Simulation summary

| Crystal | Space group | System | Functional | Lattice thermal conductivity along c at 300 K by the Boltzmann equation in r2SCAN+U [W/(m K)] |
|---|---|---|---|---|
| Cu2 Hg1 O4 Rb4 | C2/m, No. 12 | temperature: 300 | r2SCAN+U | 0.73 |